Sc2RuZn4 (space group P4/nmm, tetragonal) was studied in r2SCAN, where its energy of formation equals -0.4 eV/atom.

Within HSE06, FrRb2I3 (space group P-3m1, trigonal) is found to have a computed least direct gap of 4.74 eV, a computed band gap with spin-orbit coupling of 4.39 eV and a computed least direct gap with spin-orbit coupling of 4.39 eV.